First-principles data

r2SCAN with HSE06 band edges gives a F-for-O substitution in CaY₂O₄ [No. 63] (site 4c at 0 0.47 0.25, in the growth that favours it most) (remark: further charges may be stable) a formation energy with Fermi level at valence band top (charge +1) of -4.23 eV and a formation energy with Fermi level at valence band top (charge 0) of 0.47 eV. r2SCAN with HSE06 band edges predicts that interstitial Ru in wurtzite AlN [P63mc] (in the growth that favours it most) has a formation energy with Fermi level at valence band top (charge +4) of 2.29 eV, a formation energy with Fermi level at valence band top (charge +3) of 1.60 eV, a formation energy with Fermi level at valence band top (charge +2) of 2.31 eV, a formation energy with Fermi level at valence band top (charge +1) of 5.84 eV, a formation energy with Fermi level at valence band top (charge -1) of 13.96 eV and a formation energy with Fermi level at valence band top (charge -2) of 18.93 eV. r2SCAN with HSE06 band edges predicts that Hf vacancy in Hf3SnO8 [P2] (site 1a at 0 0 0, in the growth that favours it most) has a formation energy with Fermi level at valence band top (charge +3) of 4.29 eV, a formation energy with Fermi level at valence band top (charge +1) of 6.50 eV, a formation energy with Fermi level at valence band top (charge 0) of 8.34 eV, a formation energy with Fermi level at valence band top (charge -1) of 10.14 eV and a formation energy with Fermi level at valence band top (charge -2) of 12.24 eV. r2SCAN with HSE06 band edges predicts that a Ga-for-Sn substitution in AlSnSbO₆ [No. 163] (in the growth that favours it most) (remark: further charges may be stable) has a formation energy with Fermi level at valence band top (charge 0) of 2.15 eV and a formation energy with Fermi level at valence band top (charge -1) of 3.50 eV. r2SCAN+rVV10 with HSE06 band edges predicts that Ge on the Sb site in GeSb₄S₇ [No. 11] (site 2e at 0.85 0.25 0.45, in the growth that favours it most) (remark: further charges may be stable) has a formation energy with Fermi level at valence band top (charge +1) of 0.91 eV and a formation energy with Fermi level at valence band top (charge -1) of 1.18 eV. r2SCAN+rVV10 with HSE06 band edges predicts that a Fe-for-Pd substitution in palladium(II) selenite [No. 12] (in equilibrium with the phases into which the crystal would decompose) has a formation energy with Fermi level at valence band top (charge +1) of 0.60 eV and a formation energy with Fermi level at valence band top (charge 0) of 1.27 eV. r2SCAN+rVV10 with HSE06 band edges gives a Mg-for-Y substitution in LiCaYBr₆ [No. 163] (in the growth that favours it most) (remark: further charges may be stable) a formation energy with Fermi level at valence band top (charge 0) of 1.52 eV and a formation energy with Fermi level at valence band top (charge -1) of 3.00 eV. r2SCAN+rVV10 with HSE06 band edges gives a Mn-for-Zn substitution in ordered Cd₀.₅Zn₀.₅Te [No. 8] (site 2a at 0.49 0 0.49, in the growth that favours it most) a formation energy with Fermi level at valence band top (charge -1) of 2.50 eV. r2SCAN with HSE06 band edges gives a N-for-As substitution in FeSi₄As₄ [No. 1] (site 1a at 0.76 0.66 0.57, in the growth that favours it most) (remark: further charges may be stable) a formation energy with Fermi level at valence band top (charge 0) of 2.51 eV, a formation energy with Fermi level at valence band top (charge -1) of 4.13 eV and a formation energy with Fermi level at valence band top (charge -2) of 5.60 eV. r2SCAN with HSE06 band edges predicts that a vacant Al site in ordered AgAlTe₀.₅S₁.₅ [No. 5] (in the growth that favours it most) has a formation energy with Fermi level at valence band top (charge +3) of 1.63 eV, a formation energy with Fermi level at valence band top (charge +2) of 1.80 eV, a formation energy with Fermi level at valence band top (charge +1) of 2.11 eV, a formation energy with Fermi level at valence band top (charge 0) of 2.88 eV, a formation energy with Fermi level at valence band top (charge -1) of 3.98 eV and a formation energy with Fermi level at valence band top (charge -2) of 5.37 eV. r2SCAN with HSE06 band edges gives Nd on Mg's site in Mg2GaSbN4 [Pmn21] (in equilibrium with the phases into which the crystal would decompose) a formation energy with Fermi level at valence band top (charge +1) of -0.18 eV and a formation energy with Fermi level at valence band top (charge 0) of 2.42 eV. r2SCAN with HSE06 band edges gives a N-for-O substitution in Sr₂MgGe₂O₇ melilite (site 2c at 0 0.5 0.82, in the growth that favours it most) a formation energy with Fermi level at valence band top (charge +3) of 0.49 eV, a formation energy with Fermi level at valence band top (charge +2) of 0.53 eV, a formation energy with Fermi level at valence band top (charge 0) of 2.96 eV and a formation energy with Fermi level at valence band top (charge -1) of 5.37 eV. r2SCAN with HSE06 band edges gives N on S's site in RbIn5S8 [C2/m] (site 4i at 0.08 0 0.63, in the growth that favours it most) a formation energy with Fermi level at valence band top (charge +3) of 0.26 eV, a formation energy with Fermi level at valence band top (charge +2) of 0.74 eV, a formation energy with Fermi level at valence band top (charge +1) of 1.50 eV and a formation energy with Fermi level at valence band top (charge -1) of 3.94 eV. r2SCAN with HSE06 band edges gives Co on Zn's site in ZnTi(BO3)2 [P21/c] (in the growth that favours it most) (remark: further charges may be stable; Its formation energy is below zero at every Fermi level, so either the crystal takes up this defect in bulk, or a competing phase that would limit it isn't listed) a formation energy with Fermi level at valence band top (charge +2) of -2.90 eV and a formation energy with Fermi level at valence band top (charge +1) of -1.97 eV. r2SCAN with HSE06 band edges predicts that a S-for-O substitution in AgPtO₂ [No. 10] (site 2n at 0.41 0.5 0.77, in equilibrium with the phases into which the crystal would decompose) has a formation energy with Fermi level at valence band top (charge 0) of 3.50 eV. r2SCAN with HSE06 band edges predicts that a vacant Ba site in Ba₂SrSeO₆ [No. 225] (in the growth that favours it most) has a formation energy with Fermi level at valence band top (charge +1) of 3.23 eV, a formation energy with Fermi level at valence band top (charge -1) of 4.91 eV and a formation energy with Fermi level at valence band top (charge -2) of 6.08 eV. r2SCAN with HSE06 band edges gives Ag on Cd's site in Ag2CdSiS4 [Pmn21] (in the growth that favours it most) (remark: further charges may be stable) a formation energy with Fermi level at valence band top (charge +1) of 1.30 eV and a formation energy with Fermi level at valence band top (charge -1) of 0.83 eV. r2SCAN with HSE06 band edges gives Pb vacancy in PbUO4 [Pbcm] (in the growth that favours it most) (remark: further charges may be stable) a formation energy with Fermi level at valence band top (charge +2) of 2.81 eV, a formation energy with Fermi level at valence band top (charge +1) of 3.25 eV, a formation energy with Fermi level at valence band top (charge 0) of 3.19 eV and a formation energy with Fermi level at valence band top (charge -2) of 4.01 eV. r2SCAN with HSE06 band edges gives a P-for-Si substitution in 21R-carborundum (site 3a at 0 0 0.62, in the growth that favours it most) a formation energy with Fermi level at valence band top (charge +1) of -1.38 eV and a formation energy with Fermi level at valence band top (charge 0) of 1.29 eV. r2SCAN with HSE06 band edges predicts that interstitial O in Cu2O [Pn-3m] (in the growth that favours it most) (remark: further charges may be stable) has a formation energy with Fermi level at valence band top (charge +2) of 2.28 eV, a formation energy with Fermi level at valence band top (charge -1) of 2.74 eV and a formation energy with Fermi level at valence band top (charge -2) of 4.97 eV. r2SCAN+rVV10 with HSE06 band edges predicts that a Zr-for-La substitution in LaSbS₂Br₂ [No. 14] (site 4e at 0.38 0.62 0.26, in the growth that favours it most) has a formation energy with Fermi level at valence band top (charge +1) of 0.01 eV, a formation energy with Fermi level at valence band top (charge 0) of 2.14 eV and a formation energy with Fermi level at valence band top (charge -1) of 4.67 eV. r2SCAN with HSE06 band edges predicts that a vacant O site in PbTi₂O₆ [No. 12] (site 4i at 0.35 0 0.89, in equilibrium with the phases into which the crystal would decompose) (remark: further charges may be stable) has a formation energy with Fermi level at valence band top (charge +2) of -2.68 eV, a formation energy with Fermi level at valence band top (charge +1) of -0.49 eV and a formation energy with Fermi level at valence band top (charge 0) of 1.72 eV. r2SCAN with HSE06 band edges gives a Mg-for-Al substitution in chalcopyrite copper aluminum selenide [No. 122] (in the growth that favours it most) a formation energy with Fermi level at valence band top (charge 0) of 0.96 eV. r2SCAN with HSE06 band edges predicts that the O self-interstitial in yttrium aluminium monoclinic [No. 14] (in the growth that favours it most) (remark: further charges may be stable) has a formation energy with Fermi level at valence band top (charge +2) of 0.27 eV, a formation energy with Fermi level at valence band top (charge +1) of 0.70 eV, a formation energy with Fermi level at valence band top (charge 0) of 1.81 eV, a formation energy with Fermi level at valence band top (charge -1) of 4.13 eV and a formation energy with Fermi level at valence band top (charge -2) of 6.40 eV.